1. TiSi (110) on TiCoSb (110): r2SCAN+rVV10 (remark: this method failed a lab check: work of separation) ideal work of separation (W$_{sep}$) 2.65 J/m2